First-principles data

CHGNet 0.3.0 (machine-learned potential) run on rutile NbO2 finished: unit cell volume = 73.46 Å³, number of formula units Z = 2
SOGGA run on Sr4Ag3LiAs4 in I-42m, tetragonal finished: unit cell volume = 558.0 Å³, number of atoms in the cell = 24
DFT (r2SCAN) run on VGdC2 in P6_3/mmc, hexagonal finished: unit cell volume (8 atoms) = 98.88 Å³
DFT (r2SCAN) run on Sn9In2Cd11Li18S39 in P1, triclinic finished: unit cell volume = 1828 Å³, number of atoms in the cell = 79
PET-MAD-S 1.6 (machine-learned potential) run on Pd4Sb4TeSe3 in R3, rhombohedral finished: unit cell volume (hexagonal axes, 36 atoms) = 807.1 Å³
DFT-PBE run on PdIrRe6 in P-6m2, hexagonal finished: unit cell volume (Z = 1) = 118.4 Å³
SevenNet-l3i5 (machine-learned potential) run on SnSrO3 in Cmcm, orthorhombic finished: unit cell volume (20 atoms) = 275.8 Å³
hybrid DFT (HSE06) run on WNbC in P-3m1 finished: unit cell volume = 78.45 Å³, number of atoms in the cell = 6